Crystal, Space group, System, Method, Result, observed
SrCaSn4, P2/m, on the lattice of BaSrSn4, HSE06, calculated VBM–CBM gap 0.00 eV, -
Pu2YK3S6, C2/m, -, r2SCAN+rVV10, mean Bader atomic volume of potassium 20.9 Å3; mean Bader atomic volume of yttrium 14.7 Å3; mean Bader atomic volume of plutonium 20.7 Å3; mean Bader atomic volume of sulfur 33.0 Å3, -
CoBiNaF6, P-31c, -, r2SCAN+U, V_zz(Na) 0.44 ×10²¹ V/m²; asymmetry parameter of the electric field gradient at Na 0.00; Na quadrupolar coupling magnitude 1.12 MHz; max. NQR freq. (Na) 0.559 MHz; V_zz(Bi) -1.63 ×10²¹ V/m²; asymmetry parameter of the electric field gradient at Bi 0.05, -
AlCuS2, Pmc21, -, HSE06, calculated minimum direct energy gap 2.97 eV, AlCuS2 (I-42d): band gap = 3.45 eV
In2Zn4Ca3(010) surface, C2/m, "outermost layer In2Zn4Ca3, subsurface In2Zn4Ca3", r²SCAN, work function φ 3.69 eV, -
InCsBr2, R-3m, -, PET-OMAD-S (machine-learned potential), mean atomic volume 39.9 Å³/atom, -
Bi2HgFr4, R-3m, -, r2SCAN+SOC, VB spin splitting 0.00 meV; valence-band spin-splitting coefficient α 0.00 eV Å; conduction-electron spin splitting 0.00 meV; conduction-band spin-splitting constant α 0.00 eV Å, -
Cu2PtLa8, C2/m, -, r²SCAN, stiffness coefficient c11 53.5 GPa; stiffness coefficient c12 38.2 GPa; stiffness coefficient c13 36.9 GPa; stiffness coefficient c22 53.1 GPa; stiffness coefficient c23 31.4 GPa; stiffness coefficient c33 57.4 GPa, -